DFT results

compound	space group	functional	result
Cr₂SeSCl₂	Pmm2, no. 25	r²SCAN+rVV10	electric field gradient Vzz at Se -4.57 ×10²¹ V/m²; quadrupole asymmetry parameter for selenium 0.90; electric field gradient Vzz at S 3.01 ×10²¹ V/m²; quadrupole asymmetry parameter for sulfur 0.85; S quadrupolar coupling magnitude 5.04 MHz; maximum sulfur nuclear quadrupole resonance (NQR) frequency 2.81 MHz
Cr₂Ru₂N	R-3m, no. 166	r2SCAN	electric field gradient Vzz at Cr -1.62 ×10²¹ V/m²; quadrupole asymmetry parameter for chromium 0.84; Cr quadrupolar coupling magnitude 5.86 MHz; maximum chromium nuclear quadrupole resonance (NQR) frequency 3.26 MHz; electric field gradient Vzz at Ru 0.97 ×10²¹ V/m²; quadrupole asymmetry parameter for ruthenium 0.95
CsPaMoO₆	Imma, no. 74	r2SCAN	electric field gradient Vzz at Cs 0.54 ×10²¹ V/m²; quadrupole asymmetry parameter for cesium 0.05; Cs quadrupolar coupling magnitude 0.045 MHz; maximum cesium nuclear quadrupole resonance (NQR) frequency 0.010 MHz; electric field gradient Vzz at Pa -6.86 ×10²¹ V/m²; quadrupole asymmetry parameter for protactinium 0.89
Ca₃Hf₂TiAs₆	C2/m, no. 12	r2SCAN	electric field gradient Vzz at Hf -4.98 ×10²¹ V/m²; quadrupole asymmetry parameter for hafnium 0.01; Hf quadrupolar coupling magnitude 406 MHz; maximum hafnium nuclear quadrupole resonance (NQR) frequency 86.9 MHz; electric field gradient Vzz at Ti -1.26 ×10²¹ V/m²; quadrupole asymmetry parameter for titanium 0.03
NaAgNpBr₆	P-31c, no. 163	r²SCAN+U	electric field gradient Vzz at Na 0.083 ×10²¹ V/m²; quadrupole asymmetry parameter for sodium 0.00; Na quadrupolar coupling magnitude 0.208 MHz; maximum sodium nuclear quadrupole resonance (NQR) frequency 0.104 MHz; electric field gradient Vzz at Ag -0.101 ×10²¹ V/m²; quadrupole asymmetry parameter for silver 0.00
GdYO2	R-3m	r2SCAN	electric field gradient Vzz at O -2.22 ×10²¹ V/m²; quadrupole asymmetry parameter for oxygen 0.04; O quadrupolar coupling magnitude 1.37 MHz; maximum oxygen nuclear quadrupole resonance (NQR) frequency 0.411 MHz
Pd8InSi2	C2/m	r2SCAN	electric field gradient Vzz at In 5.35 ×10²¹ V/m²; quadrupole asymmetry parameter for indium 0.73; In quadrupolar coupling magnitude 99.8 MHz; maximum indium nuclear quadrupole resonance (NQR) frequency 15.9 MHz; electric field gradient Vzz at Si 1.88 ×10²¹ V/m²; quadrupole asymmetry parameter for silicon 0.19
Li₂AgBr₂Cl	Cmc2₁, no. 36	r²SCAN+rVV10	electric field gradient Vzz at Br 7.83 ×10²¹ V/m²; quadrupole asymmetry parameter for bromine 0.03; Br quadrupolar coupling magnitude 58.4 MHz; maximum bromine nuclear quadrupole resonance (NQR) frequency 29.2 MHz; electric field gradient Vzz at Cl -3.16 ×10²¹ V/m²; quadrupole asymmetry parameter for chlorine 0.85
Ba₂Au₃Al₅	Ibam, no. 72	r2SCAN	electric field gradient Vzz at Ba 5.10 ×10²¹ V/m²; quadrupole asymmetry parameter for barium 0.10; Ba quadrupolar coupling magnitude 29.1 MHz; maximum barium nuclear quadrupole resonance (NQR) frequency 14.6 MHz
K2Cu(C2O4)2·4H2O	P21/c	r²SCAN+U+rVV10	electric field gradient Vzz at K -1.38 ×10²¹ V/m²; quadrupole asymmetry parameter for potassium 0.48; K quadrupolar coupling magnitude 2.01 MHz; maximum potassium nuclear quadrupole resonance (NQR) frequency 1.04 MHz; electric field gradient Vzz at Cu -9.98 ×10²¹ V/m²; quadrupole asymmetry parameter for copper 0.37
SrBiMn₂O₆	Cm, no. 8	r²SCAN+U	electric field gradient Vzz at Sr -2.13 ×10²¹ V/m²; quadrupole asymmetry parameter for strontium 0.08; Sr quadrupolar coupling magnitude 15.7 MHz; maximum strontium nuclear quadrupole resonance (NQR) frequency 2.62 MHz; electric field gradient Vzz at Bi -22.3 ×10²¹ V/m²; quadrupole asymmetry parameter for bismuth 0.32
CsAgLaBr₆	C2, no. 5	r²SCAN+rVV10	electric field gradient Vzz at La -10.6 ×10²¹ V/m²; quadrupole asymmetry parameter for lanthanum 0.47; La quadrupolar coupling magnitude 52.9 MHz; maximum lanthanum nuclear quadrupole resonance (NQR) frequency 11.1 MHz
Ni₅Cu₄	I4/mmm, no. 139	r2SCAN	electric field gradient Vzz at Cu 0.16 ×10²¹ V/m²; quadrupole asymmetry parameter for copper 0.12; Cu quadrupolar coupling magnitude 0.840 MHz; maximum copper nuclear quadrupole resonance (NQR) frequency 0.421 MHz
NiSi₃P₄	I-42m, no. 121	r2SCAN	electric field gradient Vzz at Ni -0.32 ×10²¹ V/m²; quadrupole asymmetry parameter for nickel 0.00; Ni quadrupolar coupling magnitude 1.27 MHz; maximum nickel nuclear quadrupole resonance (NQR) frequency 0.633 MHz; electric field gradient Vzz at P -6.75 ×10²¹ V/m²; quadrupole asymmetry parameter for phosphorus 0.10
Y₂Sc₃S₄	P-3m1, no. 164	r2SCAN	electric field gradient Vzz at Y -0.85 ×10²¹ V/m²; quadrupole asymmetry parameter for yttrium 0.00
NaCu₃V₄O₁₂	Im-3, no. 204	r2SCAN	electric field gradient Vzz at Na 0.00 ×10²¹ V/m²; electric field gradient Vzz at Cu -5.87 ×10²¹ V/m²; quadrupole asymmetry parameter for copper 0.11; Cu quadrupolar coupling magnitude 31.2 MHz; maximum copper nuclear quadrupole resonance (NQR) frequency 15.6 MHz; electric field gradient Vzz at V 1.33 ×10²¹ V/m²